Computed values

Compound & Symmetry & Theory & Remark & Result \\
\hline
C₄H₈N₃O₄As & P1, triclinic & rVV10 & - & cell volume V 196.7 Å³; number of atoms in the cell 20 \\
AlSr & Cmcm, orthorhombic & r2SCAN+D3(BJ) & - & unit cell volume 266.5 Å³; number of atoms in the cell 8 \\
D023-Ga₃Zr & - & revTPSS & - & cell volume V 267.5 Å³; number of atoms in the cell 16 \\
BiBaLi₂P & I4mm, tetragonal & r2SCAN meta-GGA & - & unit cell volume (Z = 2) 244.1 Å³ \\
Al₄GaInSc₆N₁₂ & Cm, monoclinic & PET-OMAD-S+D3(BJ) (machine-learned potential) & - & unit cell volume 598.2 Å³; number of formula units Z 2; volume per atom 12.46 Å³ \\
BaCrF5 & P212121 & r2SCANh & - & unit-cell volume 389.5 Å³; number of formula units Z 4 \\
CuPt-ordered GaInSb₂ & - & DFT (PBE) & - & conventional cell volume (hexagonal axes) 399.1 Å³; number of formula units Z 3; volume per atom 33.26 Å³ \\
ordered VS₁.₅Se₀.₅ & P3̄m1, trigonal & PBE+D3(BJ) & - & unit cell volume 205.1 Å³; number of atoms in the cell 12 \\
TiCu₃KSe₄ & P4̄3m, cubic & HSE06 hybrid DFT & - & cell volume V 228.2 Å³; number of formula units Z 1 \\
CaMgPb2P4 & Aem2 & MACE-MPA-0 (machine-learned potential) & - & unit cell volume 931.8 Å³; number of atoms in the cell 32; volume per atom 29.12 Å³ \\
calcium hydroxybromide & P6₃mc, hexagonal & r2SCAN+rVV10 & - & unit cell volume 136.8 Å³; number of formula units Z 2 \\
Ta3Rh5 & Amm2 & r2SCAN+SOC & - & conventional cell volume (Z = 2) 241.9 Å³; volume per atom 15.12 Å³ \\
bonaccordite (Ni₂FeO₅B) & - & r2SCAN+U & - & volume of the unit cell (Z = 4) 339.5 Å³; volume per atom 9.430 Å³ \\
half-Heusler MgPtSb & F-43m & PET-OMAD-S (machine-learned potential) & - & conventional cell volume 247.1 Å³; number of formula units Z 4 \\
ScPSe4 & P21 & HSE06 hybrid DFT & - & volume of the conventional unit cell (Z = 2) 345.0 Å³ \\
SnVS₂Se₂ & P3m1, trigonal & rev-vdW-DF2 & - & unit cell volume (6 atoms) 130.7 Å³ \\
LaCN₂Cl & P2₁/m, monoclinic & r2SCAN meta-GGA & - & unit cell volume (Z = 2) 160.8 Å³ \\
Sn₂Mg₃Se₂Te₃ & C2/m, monoclinic & MACE-MPA-0 (machine-learned potential) & - & cell volume (20 atoms) 540.2 Å³ \\
Os₂Pr & Ama2, orthorhombic & r2SCAN+rVV10 & - & unit-cell volume 453.8 Å³; number of formula units Z 8; volume per atom 18.91 Å³ \\
NpIr2Si2 & P4/nmm & PET-OMat-S (machine-learned potential) & not the ground state & unit-cell volume 168.4 Å³; number of atoms in the cell 10 \\
Sc₄BSe₃ & Cmmm, orthorhombic & MACE-MPA-0 (machine-learned potential) & - & unit-cell volume (16 atoms) 304.3 Å³ \\
MoZn₃N₄ & Pmn2₁, orthorhombic & DFT (PBEsol) & - & conventional cell volume (Z = 2) 190.8 Å³ \\
H8TiP2F6 & P-3m1 & SevenNet-l3i5+D3(BJ) (machine-learned potential) & - & unit-cell volume (Z = 1) 173.9 Å³; volume per atom 10.23 Å³ \\
barium monoselenide & R3m, rhombohedral & DFT (PBEsol) & - & cell volume (hexagonal axes, 12 atoms) 420.7 Å³ \\
InSiS₃ & R3̄, rhombohedral & r2SCAN meta-GGA & - & unit cell volume (hexagonal axes) 684.0 Å³; number of atoms in the cell 30; volume per atom 22.80 Å³ \\
NiRuSrSi₂ & I4̄m2, tetragonal & r2SCAN meta-GGA & - & unit cell volume (10 atoms) 174.8 Å³ \\
SnAu₄Sr & F4̄3m, cubic & BEEF-vdW & - & unit-cell volume (24 atoms) 549.5 Å³; volume per atom 22.89 Å³ \\
GaNi₁₂Ge₃ & P4/mmm, tetragonal & r2SCAN meta-GGA & - & unit cell volume (16 atoms) 176.6 Å³; volume per atom 11.04 Å³ \\
InBa₂BSe₅ & Pmc2₁, orthorhombic & DFT (PBE) & - & cell volume 550.4 Å³; number of formula units Z 2 \\
Co₆MoTi & P4/mmm, tetragonal & PET-OMat-S (machine-learned potential) & - & unit cell volume (Z = 1) 91.49 Å³ \\
Au₅Mo & P6̄2m, hexagonal & EAM (force field) & - & unit cell volume 103.0 Å³; number of formula units Z 1 \\
Fe₃CoLi₄O₈ & Pm, monoclinic & r2SCAN+U & - & cell volume V (Z = 1) 174.2 Å³ \\